Simulation summary

Compound	Symmetry	System	Method	Remark	Result	expt.
BaIn2H2	P-3m1	-	mBEEF	-	volume 22 Å³/atom	-
In3Sn3Se8	R-3m	-	r2SCAN+rVV10	-	mean Bader basin volume (In) 20.8 Å³; mean Bader basin volume (Sn) 21.8 Å³; mean Bader basin volume (Se) 33.7 Å³	-
Al0.56Si0.44O1.72 glass	-	-	r2SCAN+rVV10	a learned potential made the glass	electronic dielectric constant 2.52; static dielectric constant 6.22	-
olivine-type Ca2GeO4	-	-	r2SCAN	-	electronic permittivity by r2SCAN 3.00	-
V5Co	Cmmm	-	r2SCAN	-	resistivity times mean free path along worst axis 12.5 ×10⁻¹⁶ Ω m²; spin polarisation of current -11 %	-
WNi14Al	P4/mmm	-	r2SCAN	-	energy above hull 31 meV/atom; cohesive energy 4.89 eV/atom; density 9.82 g/cm³; formation energy with spin-orbit coupling -0.095 eV/atom	-
Rb3Sr(BO3)2	P-3m1	-	r2SCAN	-	unscreened plasma energy of free electrons 0.84 eV; least unscreened plasma energy over polarisations 0.17 eV; lowest plasmon 0.55 eV; interband onset 0.91 eV; width of clear window above plasmon 0.36 eV; sunlight absorbed by an opaque piece 93 %	-
Ca4PtAgAu2	R-3m	-	r2SCAN	-	absorption of a small sphere in water (400 to 700 nm) 32 μm²/μm³; absorption of a small sphere in water (700 to 1350 nm) 8.9 μm²/μm³	-
Cr5Rh6Ir	Immm	-	r2SCAN	-	net magnetic moment 0.0 μB/atom	-
AlP(110)/ScNi interface	-	-	r2SCAN	-	interface energy -0.54 J/m²	-
ScO	Pmmn	-	r2SCAN	-	daylight through a 10 nm film 68 %; width of hyperbolic range 0.19 eV; mean interband ε2 from 800 to 2500 nm 8.2	-
ordered In0.5Al0.25Ga0.25As0.5Sb0.5	Pm	(001) biaxial strain, ε = -3%	PET-OMAD-S (machine-learned potential)	-	volume 27 Å³/atom	-
rutile MgF2	P42/mnm	-	HSE06+BSE	-	binding energy of the lowest direct exciton 1.774 eV; refractive index at 589 nm with excitons 1.435	refractive index = 1.378 (rutile)
Ba12FeSi3S20	Pm	-	r2SCAN+rVV10	-	elastic constant (C46) -0.3 GPa	-
Zn3Hg5Se4Te4	Cm	P1 order with 58% unlike pairs	HSE06	doubtful: it includes the strain energy of another functional's geometry	energy relative to the Cm order with 58% unlike pairs 0.009 meV/atom	-
Ba2NbMoO6	P63/mmc	-	HSE06	-	theoretical band gap 1.2 eV	-
Ni12In2AlGa	I4/mmm	-2.4% biaxial strain in the (001) plane, other dimensions held	PBEsol+DMFT	-	largest lasting moment of a d shell in the paramagnet 0.169 μB; largest instantaneous moment of a d shell 1.005 μB; mass enhancement of the quasiparticles 1.679	-
C16H19IO3S	P-1	-	r2SCAN+rVV10	-	electron density of states mass 3.2 m_e; effective density of conduction states at 300 K 1.4e+20 per cm³; distance to the next conduction band 0.18 eV; hole mass 3.0 m_e; hole density of states mass 6.5 m_e; effective density of valence states at 300 K 4.1e+20 per cm³	-
In4Sb3PS4	Cm	-	PET-OMAD-S (machine-learned potential)	-	shear modulus (Hill average) 18.18 GPa; Young's modulus (Hill average) 45.02 GPa; Poisson's ratio (Hill average) 0.238; longitudinal speed of sound in a polycrystal 3.123 km/s; transverse speed of sound in a polycrystal 1.831 km/s; elastic Debye temperature 206.4 K	-
SnTe	Pnma	-	r2SCAN + spin-orbit coupling	The undoped crystal's own electrons and holes change the coefficient by 10 μV/K or more up to 10¹⁸ per cm³ at 300 K, up to 10¹⁹ at 600 K and up to 10²⁰ at 900 K, and the second set's often at heavier doping and lower temperature too. Those values, of which some even have their sign reversed, hang on the gap, and on giving electrons and holes the same relaxation time. r2SCAN usually makes a gap too narrow. HSE06 gives these bands a gap of 0.37 eV	undoped Seebeck coefficient (a, 600 K) -343 μV/K; undoped Seebeck coefficient (a, 900 K) -295 μV/K; undoped Seebeck coefficient (b, 300 K) 374 μV/K; undoped Seebeck coefficient (b, 600 K) 268 μV/K; undoped Seebeck coefficient (b, 900 K) 228 μV/K	-
TlSmMo2O8	P4/nnc	-	r2SCAN	-	bulk modulus 56 GPa	-
Sr3MnSi2O8(0001)	P-3m1	outermost layer O, subsurface a half-occupied layer of Sr and Si, from the bulk band edges	r2SCAN+U	-	surface ionization energy 5.3 eV	-
ordered CaIn0.8Al0.2	P4/mmm	-	r2SCAN	-	electrons per atom (filled shells, In 5s) 1.6; band centre from the Fermi level (filled shells, In 5s) -5.30 eV; electrons per atom (filled shells, In 5p) 2.7; band centre from the Fermi level (filled shells, In 5p) -1.59 eV; electrons per atom (filled shells, Al 3p) 2.7; band centre from the Fermi level (filled shells, Al 3p) -1.49 eV	-
CuU2Si2O10(OH)2·6H2O	P-1	-	r2SCAN+U	-	net magnetic moment 0.0 μB/atom	-